DFT (PBEsol) gives LuWO4 (C2/c) a unit cell volume of 278.8 Å³, a number of formula units Z of 4 and a volume per atom of 11.62 Å³.
MACE-MPA-0 (machine-learned potential) gives strontium yttrium tantalate (I4/m) a unit cell volume of 292.1 Å³ and a number of atoms in the cell of 20.
r2SCAN+rVV10 gives RbLaS4 (P4/nbm) a unit cell volume (12 atoms) of 312.4 Å³.
DFT (r2SCAN) predicts that Mg3Ir3Ga2B (P-62m) has a unit cell volume (Z = 1) of 125.8 Å³.
DFT (PBE) predicts that double perovskite LiSm2IrO6 has a unit cell volume of 240.6 Å³ and a number of atoms in the cell of 20.
r2SCAN+rVV10 predicts that CaLa2Se4 (I-42d) has a unit cell volume (Z = 4) of 731.9 Å³.
DFT (LDA) predicts that MgHg2SeTe2 (P3m1) has a unit cell volume (Z = 1) of 187.4 Å³.
DFT (PBEsol) predicts that Tl2VCl5F (I4mm) has a unit cell volume of 430.6 Å³, a number of atoms in the cell of 18 and a volume per atom of 23.92 Å³.
DFT (r2SCAN) predicts that Sc3Ni3Ga2Si (P-62m) has a unit cell volume (Z = 1) of 137.2 Å³.
r2SCAN+rVV10 predicts that AuSnGeTe3 (P21/m) has a unit cell volume of 331.9 Å³ and a number of atoms in the cell of 12.
SevenNet-l3i5 (machine-learned potential) predicts that CuCo4Ni3 (C2/m) has a unit cell volume of 174.0 Å³ and a number of atoms in the cell of 16.
DFT (r2SCAN) predicts that Ta3MnRu2 (P4/mmm) has a unit cell volume (Z = 1) of 91.21 Å³ and a volume per atom of 15.20 Å³.
DFT (PBE) gives zinc blende cadmium telluride (F-43m) a unit cell volume (Z = 4) of 290.3 Å³.
DFT (r2SCAN) predicts that δ-MoN (P63mc) has a unit cell volume (Z = 8) of 160.6 Å³.
DFT (PBEsol) gives RuCuO3 (R-3) a unit cell volume (hexagonal axes) of 302.8 Å³, a number of atoms in the cell of 30 and a volume per atom of 10.09 Å³.
DFT (r2SCAN) gives Y2BiO2 (I4/mmm) a unit cell volume of 201.9 Å³, a number of atoms in the cell of 10 and a volume per atom of 20.19 Å³.
DFT (r2SCAN) gives ReO2 (Pbcn) a unit cell volume (12 atoms) of 124.9 Å³ and a volume per atom of 10.41 Å³.
r2SCAN+rVV10 gives La8Sb4AsSe3 (R-3m) a unit cell volume (hexagonal axes, 48 atoms) of 1514 Å³ and a volume per atom of 31.54 Å³.
DFT (PBE) predicts that In2AlP3 (I-4m2) has a unit cell volume (12 atoms) of 292.0 Å³.
DFT (r2SCAN) gives Sr2VO4 (I4/mmm) a unit cell volume of 366.2 Å³ and a number of atoms in the cell of 28.
PET-OMat-S (machine-learned potential) predicts that CoNi2Si6 (P-3m1) has a unit cell volume (Z = 1) of 117.5 Å³ and a volume per atom of 13.05 Å³.
rev-vdW-DF2 gives WNbSe2Te2 (P3m1) a unit cell volume (Z = 2) of 283.9 Å³.
DFT (PBEsol) predicts that Al4NP2Sb (Pmm2) has a unit cell volume of 151.8 Å³, a number of atoms in the cell of 8 and a volume per atom of 18.98 Å³.
SevenNet-l3i5 (machine-learned potential) gives Ca2TiRuO6 (P4/mmm) a unit cell volume (Z = 1) of 118.9 Å³.